First-principles data

Crystal, Symmetry, System, Theory, Remark, Enthalpy of formation [eV/atom], experimental value
Mg2InN, P63/mmc, -, r²SCAN+D3(BJ), -, -0.6, -
Al5Os8Re2Ta5, No. 123, -, r2SCAN, -, -0.6, -
Fe4Si, No. 87, -, r2SCAN, -, -0.1, -
HgPtCl6, C2/m, "sheet, 1 layer", rVV10, -, -0.6, -
Ru4CrNb3, No. 229, -, r2SCAN, -, -0.2, -
SnZnPb2S4, No. 25, -, r2SCAN, -, -0.5, -
AgBaO2, No. 123, -, RPA@r²SCAN, doubtful: it includes the strain energy of another functional's geometry, -1.6, -
Ir4Sr2GeAs3, No. 115, -, r2SCAN, -, -0.7, -
BST50, No. 225, -, revPBE, -, -2.9, -
MoOCl2, C2/m, -, PBE, -, -1.4, formation enthalpy -126 kcal/mol (298 K)
Na3BrI2, No. 1, "ordered, space group P1, 50% unlike pairs", r2SCAN, doubtful: it includes the strain energy of another functional's geometry, -1.6, -
Cu4Pd7Ti, No. 164, -, r2SCAN, -, -0.2, -
AgScSe2, No. 12, -, r²SCAN+rVV10, doubtful: it includes the strain energy of another functional's geometry, -1.3, -
GaInAuCa, No. 12, -, r2SCAN, -, -0.6, -
CoNi, Pmma, -, r2SCAN, -, 0.0, -
HfCu3Te4, No. 215, -, r²SCAN+rVV10, -, -0.4, -
C9H14O4S, No. 2, -, r²SCAN+rVV10, -, -0.3, -
CaCrO4, I41/a, -, r2SCAN, -, -2.5, "CaCrO4 (tetragonal, I41/amd): formation enthalpy -1379 kJ/mol"
TaAg3Te4, No. 215, -, r²SCAN+rVV10, -, -0.2, -
VGa2O4, No. 74, -, r²SCAN+U, -, -2.2, -
AgCaO2, No. 12, -, r2SCAN, -, -1.7, -
RuCo3Sc4, No. 123, -, r2SCAN, -, -0.4, -
AuLaAs2, No. 62, -, r2SCAN, -, -0.9, -
Ca8Sn2Bi, C2/m, -, r2SCAN, -, -0.6, -
ZrTi3B2, P1, P1 order with 46% unlike pairs, PET-OMat-S (machine-learned potential), -, -0.5, -
Li3WN3, R3m, -, r2SCAN, -, -0.7, -
Sr4SbP2, No. 122, -, r²SCAN+rVV10, -, -1.2, -
NiCo2Fe, No. 119, -, HSE06, doubtful: it includes the strain energy of another functional's geometry, -0.1, -
Au3V, No. 221, -, MACE-MPA-0 (machine-learned potential), -, 0.1, -
TiAl2MgO6, No. 146, -, r2SCAN, -, -3.2, -
Al3MnZr2, No. 166, -, r2SCAN, -, -0.5, -
Ga6Co3RuFe2, No. 12, -, r2SCAN, doubtful, -0.1, -